Simulation summary

crystal  symmetry  case  functional  result
Mo4CoP  I422, #97  -  GGA-PBEsol  bulk modulus B0 288 GPa
Li2Ba2US5  C2/m, #12  -  r²SCAN  per-axis rms displacement of Li atoms from equilibrium at 0 K 0.090 angstrom; per-axis rms displacement of Ba atoms from equilibrium at 0 K 0.041 angstrom; per-axis rms displacement of U atoms from equilibrium at 0 K 0.031 angstrom; per-axis rms displacement of S atoms from equilibrium at 0 K 0.055 angstrom
Ca2LaSnN  P4/mmm, #123  -  r²SCAN  ΔHf -1.15 eV/atom
tetragonal Heusler Rh2FeSn  -  -  RPBE  ΔHf -0.29 eV/atom
Sr3BiF4 (102) surface  P4/mmm, #123  -  r²SCAN  E_vac − EF 2.60 eV
SrAg4Al6  P-6m2, #187  -  r²SCAN  modulus of elasticity in shear 30.8 GPa; Young's modulus (Y) 82.0 GPa; negative ratio of transverse to axial strain 0.33; theoretical density 5.48 g cm⁻³; bulk modulus −V(∂P/∂V) 81.8 GPa; universal anisotropy index (5G_V/GR + KV/KR − 6) 0.57
CsC2O2 (001) surface  C2/m, #12  terminated by Cs over 2 O, from the bulk band edges  r²SCAN  surface EA 0.80 eV
Zr2CuAg  Pmma, #51  -  r²SCAN  D(EF) 0.58 per eV per atom